r²SCAN predicts that ZnAl₅O₈ (F-43m) has a width of the clear window above the lowest plasmon of 5.74 eV, a width of the hyperbolic range of photon energy of 0.00 eV, a chroma C* of 27, a lightness L* of 11, a redness a* of 21 and a yellowness b* of -18.
r2SCAN+rVV10 gives Ba₃LaZr₂Ti₂N₈ (C2/m) a width of the clear window above the lowest plasmon of 0.10 eV, a width of the hyperbolic range of photon energy of 0.22 eV, a chroma C* of 9, a lightness L* of 55, a redness a* of -3 and a yellowness b* of -8.
r2SCAN+rVV10 gives KB₄N₄ (P-6m2) a width of the clear window above the lowest plasmon of 3.48 eV, a width of the hyperbolic range of photon energy of 0.78 eV, a chroma C* of 11, a lightness L* of 47, a redness a* of 2 and a yellowness b* of 11.